Calculated properties

Crystal, Symmetry, Case, Functional, Remark, Result
D019 Co3Pt, P63/mmc, -, r²SCAN, -, average on-site IFC (Co) 162 N/m; average on-site IFC (Pt) 218 N/m
ordered BaSe₀.₂₅S₀.₂₅Te₀.₅, "Pmm2, No. 25", -, HSE06, -, formation energy -2.14 eV per atom
BaAgAuGeSe₄, "C2, No. 5", at T = 300 K, r2SCAN+rVV10, -, phononic part of the thermal conductivity for heat flow along the crystallographic a axis 0.68 W/(m K); b-axis lattice thermal conductivity 0.64 W/(m K); lattice thermal conductivity along the c axis 0.93 W/(m K)
orthorhombic Hf₃AlN(001) on cubic C(111), -, -, r2SCAN+rVV10, -, shortest interatomic distance across the interface 1.99 angstrom
Li₃Pu₂TiS₆, "C2/m, No. 12", -, r²SCAN, -, titanium electric field gradient (Vzz) 4.76 ×10²¹ V/m²; Ti-site field-gradient asymmetry parameter 0.31; absolute value of the nuclear quadrupole coupling constant of titanium 28.4 MHz; highest Ti NQR frequency 6.03 MHz
In2GaN3, P31m, "neutral In vacancy (site 2 of 2), 36-atom cell", PBEsol+SOC, "doubtful: the moment doesn't fit the electron count, so bands are partly filled on this k-mesh", M_tot per cell 2.856 Bohr magnetons; highest spin moment of any atom 0.437 Bohr magnetons; maximum absolute local orbital moment 0.000 Bohr magnetons
ScGa(BO3)2, R-3, -, HSE06, -, calculated bandgap energy 6.51 eV
SrLa₃Pd₈, "R3m, No. 160", -, r²SCAN, -, plasma frequency ωp 3.20 eV; rms Fermi velocity ⟨v_F²⟩^(1/2) 4.19 ×10⁵ m/s; ρλ 20.9 ×10⁻¹⁶ Ω m²; lowest free-carrier plasma energy 3.14 eV; ħω_p (max) 3.31 eV; ρλ along the most favorable axis 19.4 ×10⁻¹⁶ Ω m²
Ti2VRh9, P4/mmm, -, r²SCAN, -, bulk modulus B0 261 GPa
LaPt₂GaAl, "P4/nmm, No. 129", -, r²SCAN, -, "optical dielectric constant (real part, 633 nm) -4.8; imaginary part of the dielectric constant at a wavelength of 633 nm 13"
ordered Ba₀.₅Ca₀.₅GeO₃, "Fm-3m, No. 225", -, PBEsol, -, lowest zone-centre optic mode frequency (negative when imaginary) -164.1 1/cm
BaFe₂Al₉(10-10), "P6/mmm, No. 191", half a layer of BaAl termination above 2 Al, r²SCAN, -, atom-projected moment m of the Fe atoms closest to the surface 1.66 Bohr magnetons
BaSr₂Ti₃O₉, "P-3m1, No. 164", (0001) in-plane biaxial strain of +1.6%, PBEsol, -, calculated smallest direct gap 1.899 eV
Sr2FeCrAsO3, P4/nmm, at 300 K, r²SCAN, -, phononic part of the thermal conductivity for heat flow along the crystallographic a axis 7.0 W/(m K); b-axis lattice thermal conductivity 7.0 W/(m K); lattice thermal conductivity along the c axis 3.3 W/(m K)
K2LiGaF6, Fm-3m, F vacancy, HSE06, -, E(+/0) - E_VBM 6.36 eV; E_CBM - E(+/0) 2.67 eV; E(0/-) - E_VBM 6.62 eV; E_CBM - E(0/-) 2.41 eV
GaVO4, F-43m, -, PBEsol+U, -, lowest zone-centre optic mode frequency (negative when imaginary) -79.25 1/cm